Formula  Symmetry  Theory  Remark  Result
cubic PbWO3  Pm-3m, no. 221  DFT-LDA  -  volume of the unit cell (Z = 1) 62.38 Å³; volume per atom 12.48 Å³
rhombohedral Ta2Si6C7Ge  R3m, no. 160  DFT (PBEsol)  -  volume of the unit cell (hexagonal axes) 584.6 Å³; number of formula units Z 3
rhombohedral ZrVCSi  R3m, no. 160  r2SCAN meta-GGA  -  volume of the unit cell (hexagonal axes, Z = 3) 166.8 Å³
orthorhombic Ca3Pd  Pnma, no. 62  r2SCAN meta-GGA  -  volume of the unit cell (Z = 4) 503.8 Å³; volume per atom 31.49 Å³
rhombohedral BiFeO3  R3c  revPBE  not the ground state; doubtful  volume of the unit cell (hexagonal axes) 404.2 Å³; number of formula units Z 6
tetragonal K2AlH5  P4/mmm, no. 123  DFT (PBEsol)  -  volume of the unit cell 119.3 Å³; number of formula units Z 1
orthorhombic SrCaSn2O6  Pmn2_1, no. 31  r2SCAN meta-GGA  -  volume of the unit cell 256.8 Å³; number of formula units Z 2; volume per atom 12.84 Å³
trigonal Sc4Ni6SiGe  P-3m1, no. 164  r2SCAN meta-GGA  -  volume of the unit cell 166.5 Å³; number of formula units Z 1
tetragonal RbAuSnSe3  P4cc, no. 103  r2SCAN+rVV10  -  volume of the unit cell 1441 Å³; number of atoms in the cell 48
orthorhombic copper monoiodide  Cmcm, no. 63  optB86b-vdW  -  volume of the unit cell (Z = 4) 227.8 Å³
hexagonal Ta5NbN6  P-6, no. 174  DFT (PBEsol)  -  volume of the unit cell 134.7 Å³; number of atoms in the cell 12; volume per atom 11.22 Å³
monoclinic Cs4IrS4  C2/m, no. 12  r2SCAN meta-GGA  not the ground state  volume of the unit cell (Z = 2) 648.0 Å³
tetragonal GdMg2Sn  P4/mmm, no. 123  r2SCAN meta-GGA  -  volume of the unit cell 97.16 Å³; number of formula units Z 1; volume per atom 24.29 Å³
tetragonal Ti3Ru4Si  P4/mmm, no. 123  r2SCAN meta-GGA  -  volume of the unit cell 110.8 Å³; number of formula units Z 1
rhombohedral TiNiSi4  R-3m, no. 166  MACE-MPA-0 (machine-learned potential)  -  volume of the unit cell (hexagonal axes) 266.0 Å³; number of atoms in the cell 18
tetragonal lithium aluminum iodide  I-4, no. 82  DFT-LDA  -  volume of the unit cell 427.0 Å³; number of atoms in the cell 12; volume per atom 35.58 Å³
cubic TiRe2Mo  Fm-3m, no. 225  optB88-vdW  -  volume of the unit cell (16 atoms) 244.0 Å³
hexagonal VFeBi  P6_3/mmc, no. 194  DFT (PBEsol)  -  volume of the unit cell 92.25 Å³; number of atoms in the cell 6
chalcopyrite silver gallium disulfide  -  r2SCANh  -  volume of the unit cell (16 atoms) 343.7 Å³
NaAu2Si2  I4/mmm  r2SCAN meta-GGA  -  volume of the unit cell (10 atoms) 186.5 Å³
cubic Cs2ZnFe(CN)6  Fm-3m, no. 225  r2SCAN+rVV10  -  volume of the unit cell (Z = 4) 1094 Å³
orthorhombic Mn3CoNi4  Cmmm, no. 65  PET-OMat-S (machine-learned potential)  -  volume of the unit cell (Z = 2) 188.7 Å³
Ni3AuO  Pm-3m  r2SCAN+rVV10  -  volume of the unit cell (5 atoms) 55.91 Å³; volume per atom 11.18 Å³
cubic La4Ir6O19  I23, no. 197  r2SCAN meta-GGA  -  volume of the unit cell (Z = 2) 744.7 Å³